We ran DFT (r2SCAN) on SnNi2Dy6 (Immm) (remark: 4f moments left out) and found that its net magnetic moment is 0.00 μB/formula unit.
We ran DFT (r2SCAN) on MnAl2Si (P42/mnm) and found that its net magnetic moment is 0.00 μB/formula unit.
We ran DFT (LDA) on RuCs2Cl4Br2 (I4/mmm) (remark: other calculations of this phase find no net moment) and found that its net magnetic moment is 2.00 μB/formula unit.
We ran TPSS on CoIr3 (Cmmm) and found that its net magnetic moment is 0.00 μB/formula unit.
When InY4N5 (P4/mmm) is calculated with DFT (r2SCAN), the net magnetic moment is 0.00 μB/formula unit.
We ran DFT (r2SCAN) on CuNa2F6 (P42/mnm) and found that its net magnetic moment is 0.00 μB/formula unit.
When Al3PdCo2 (P-3m1) is calculated with r2SCAN+SOC (remark: another spin order may be lower), the net magnetic moment is 1.67 μB/formula unit.
When TaFeMg2N4 (P2/m) is calculated with BEEF-vdW (remark: not the ground state), the net magnetic moment is 0.00 μB/formula unit.